Calculated properties

trirutile nickel(II) antimonate by r²SCAN+U -> electron effective mass m* 0.29 mₑ
SrPtH3 [C2/c] by r²SCAN -> electron effective mass m* 0.43 mₑ
rhombohedral CsAmCl6 [R-3m] by r²SCAN+rVV10 -> electron effective mass m* 2.50 mₑ
orthorhombic Ga2AlPSb2 [Imm2] by LAK -> electron effective mass m* 0.27 mₑ
AgUF6 [R-3] by r²SCAN+U -> electron effective mass m* 6.80 mₑ
tetragonal Ga2AlBAs4 [P-42m] by r²SCAN -> electron effective mass m* 0.22 mₑ
trigonal NaSnGaF6 [P3] by r²SCAN+rVV10 -> electron effective mass m* 0.72 mₑ
triclinic C18H16N2O4 [P-1] by HISS (remark: doubtful) -> electron effective mass m* 2.77 mₑ
monoclinic LiBaBiS3 [P21/m] by r²SCAN+rVV10 -> electron effective mass m* 0.44 mₑ
rhombohedral ordered Mg1.5Zn0.5GeO4 [R-3m] by HSE06 -> electron effective mass m* 0.32 mₑ
orthorhombic Ga2BN3 [Imm2], at 7.5 GPa by revTPSS -> electron effective mass m* 0.28 mₑ
tetragonal Na2MoF5 [P4/mmm] by r²SCAN+SOC (remark: not the ground state) -> electron effective mass m* 0.63 mₑ
monoclinic C6H3N5 [P21/c] by r²SCAN+rVV10 -> electron effective mass m* 4.90 mₑ
tetragonal CaMg30VO32 [P4/mmm] by r²SCAN+U -> electron effective mass m* 0.37 mₑ
orthorhombic MnHfSe3 [Ama2] by r²SCAN+rVV10 -> electron effective mass m* 0.78 mₑ
chalcopyrite lithium aluminum ditelluride, fixed LiGaTe2 cell by rSCAN -> electron effective mass m* 0.38 mₑ
Fr6H2BrCl3 [Cm] by PBEsol -> electron effective mass m* 0.41 mₑ
tetragonal ordered RbLiSe0.5S0.5 [P4mm] by r²SCAN+rVV10 -> electron effective mass m* 0.33 mₑ
trigonal Li2IrCuH6 [P-3m1] by r²SCAN -> electron effective mass m* 0.54 mₑ
BaGa2Se2S2 [Cccm] by r²SCAN+rVV10 -> electron effective mass m* 0.43 mₑ
orthorhombic FrH2I [Pmmn] by r²SCAN+rVV10 -> electron effective mass m* 0.83 mₑ
Pb2Hg2Se3Te [P3m1] by TASK -> electron effective mass m* 0.20 mₑ
monoclinic GeBiF5 [C2/c] by PBEsol+D3(BJ) -> electron effective mass m* 0.54 mₑ
Ca4AsS2Cl [I4/mmm] by WC (remark: doubtful) -> electron effective mass m* 0.40 mₑ